We ran r2SCAN+rVV10 on monoclinic NpRhRbS$_3$ [P2$_1$/m] and found that its cell volume is 313.3 Å³ and its number of atoms in the cell is 12.
We ran r²SCAN on monoclinic Ir$_4$Ru$_3$Fe [C2/m] and found that its cell volume (Z = 2) is 220.0 Å³.
When Sc3Ru2Cd [P4/mmm] is calculated with SG4, the cell volume is 106.7 Å³, the number of formula units Z is 1 and the volume per atom is 17.78 Å³.
When orthorhombic CP$_2$OSe$_2$ [P2$_1$2$_1$2$_1$] is calculated with r2SCAN+D3(BJ), the cell volume (24 atoms) is 559.3 Å³.
We ran SOGGA on hexagonal AgNa$_3$Te [P6$_3$/m] and found that its cell volume is 285.5 Å³ and its number of formula units Z is 2.
When C2H8IN [C2/m] is calculated with PET-OMAD-S+D3(BJ) (machine-learned potential), the cell volume (48 atoms) is 493.7 Å³.
We ran GGA-PBEsol on ThCr2Si2-type Ni$_2$BaAs$_2$ and found that its cell volume is 194.4 Å³ and its number of atoms in the cell is 10.
We ran r2SCAN+rVV10 on orthorhombic InCuTeS [I2$_1$2$_1$2$_1$] and found that its cell volume (16 atoms) is 402.4 Å³ and its volume per atom is 25.15 Å³.
When La8SnPb5 [I-4] is calculated with GGA-PBEsol, the cell volume is 926.1 Å³ and the number of formula units Z is 2.
We ran PET-OMat-S (machine-learned potential) on MoMnAl [I4mm] and found that its cell volume is 81.39 Å³ and its number of formula units Z is 2.
We ran GGA-PBE on B2 MoW and found that its cell volume is 31.90 Å³ and its number of formula units Z is 1.
We ran GGA-PBEsol on tetragonal AlCuO$_2$ [I-42d] and found that its cell volume is 173.3 Å³, its number of atoms in the cell is 16 and its volume per atom is 10.83 Å³.